According to hybrid DFT (HSE06), monoclinic ordered V2W0.5Mo1.5O11 [Cc] has a calculated electronic band gap of 2.47 eV. According to r2SCAN+rVV10, tetragonal GdAgBi2 [P4/nmm] has a calculated electronic band gap of 0.00 eV. According to hybrid DFT (HSE06), monoclinic C2H5FeN2O3S [C2/c] has a calculated electronic band gap of 3.19 eV. According to hybrid DFT (HSE06), ZnIn2SnN4 [I-4] has a calculated electronic band gap of 0.85 eV. According to r2SCAN+rVV10, tetragonal FrCmTe4 [P4/nbm] has a calculated electronic band gap of 0.55 eV. At the hybrid DFT (HSE06) level, tetragonal TaIr3Al2 [P4/mmm] shows a calculated electronic band gap of 0.00 eV. At the hybrid DFT (HSE06) level, CaAg3F6 [Cmmm] shows a calculated electronic band gap of 1.53 eV. At the N12 level, orthorhombic Hf2MnNi2 [Immm] (remark: doubtful: it relaxed to a cell whose proportions differ from the given one's by over 8%) shows a calculated electronic band gap of 0.00 eV.